Computed values

Within SevenNet-l3i5 (machine-learned potential), Zr₆RuSi₂ (P6̄2m) is found to have a cell volume V of 180.3 Å³ and a number of formula units Z of 1. MoRu₂Co (P6̄m2) was studied in MACE-MPA-0 (machine-learned potential), where its cell volume V equals 54.29 Å³, its number of formula units Z equals 1 and its volume per atom equals 13.57 Å³. Within r2SCAN, ScBiO₃ (Cc) (remark: doubtful) is found to have a cell volume V (40 atoms) of 550.9 Å³. Within MACE-MPA-0 (machine-learned potential), Sr₂ScCuO₆ (Fm3̄m) is found to have a cell volume V of 496.5 Å³ and a number of formula units Z of 4. Within PBE, BaSrMn2O6 (P63/mmc) (remark: not the ground state) is found to have a cell volume V of 253.3 Å³ and a number of atoms in the cell of 20. BaSr₃H₄As₄ (Imm2) was studied in PET-MAD-S 1.6 (machine-learned potential), where its cell volume V equals 583.0 Å³, its number of atoms in the cell equals 24 and its volume per atom equals 24.29 Å³. B2 ruthenium monoaluminide was studied in r2SCAN, where its cell volume V equals 26.52 Å³ and its number of atoms in the cell equals 2. HfMgTi₂Sb₂ (I4mm) was studied in r2SCAN, where its cell volume V equals 252.5 Å³, its number of formula units Z equals 2 and its volume per atom equals 21.04 Å³. Within PBEsol, W2N (P63/mmc) is found to have a cell volume V of 71.84 Å³ and a number of atoms in the cell of 6. Ba₂SrNBi (P4/mmm) was studied in LDA, where its cell volume V equals 151.8 Å³ and its number of atoms in the cell equals 5. Within PBEsol, Au₃Zn (Pm3̄m) is found to have a cell volume V of 65.02 Å³ and a number of formula units Z of 1. Within r2SCAN, Ti5CuSb3 (P63/mcm) is found to have a cell volume V of 314.6 Å³ and a number of atoms in the cell of 18. K₂PdCd₂Cl₈ (C2/m) was studied in MACE-MPA-0 (machine-learned potential), where its cell volume V (Z = 2) equals 740.6 Å³. RuRh2Ga3 (P4/mmm) was studied in r2SCAN, where its cell volume V equals 81.07 Å³, its number of atoms in the cell equals 6 and its volume per atom equals 13.51 Å³. Within PBEsol, baria (P4₂/mnm) is found to have a cell volume V (Z = 4) of 210.6 Å³. Ni12AsP2 (Pm) was studied in PBE, where its cell volume V equals 171.8 Å³ and its number of atoms in the cell equals 15. Within r2SCAN, Y₂CuAl (Fm3̄m) is found to have a cell volume V of 362.6 Å³ and a number of formula units Z of 4. Within r2SCAN+rVV10, Ni₄Al (I4/m) is found to have a cell volume V (Z = 2) of 108.2 Å³. delafossite copper aluminum dioxide (R3̄m) was studied in r2SCAN, where its cell volume V (hexagonal axes, 12 atoms) equals 118.7 Å³. CuHg₂AlSe₄ (I4̄) was studied in SCAN, where its cell volume V (16 atoms) equals 400.5 Å³ and its volume per atom equals 25.03 Å³. Within r2SCAN, CsCuCo₂O₆ (P1̄) is found to have a cell volume V of 293.2 Å³, a number of atoms in the cell of 20 and a volume per atom of 14.66 Å³. NiSiP2 (C2) was studied in r2SCAN, where its cell volume V equals 133.5 Å³ and its number of atoms in the cell equals 8. Within r2SCAN, Sc₂RhIr₁₁Sn₂B₂ (Pmm2) is found to have a cell volume V of 259.6 Å³, a number of formula units Z of 1 and a volume per atom of 14.42 Å³. Hg₅ZnS₂Te₄ (P3m1) was studied in SOGGA, where its cell volume V (Z = 1) equals 358.4 Å³.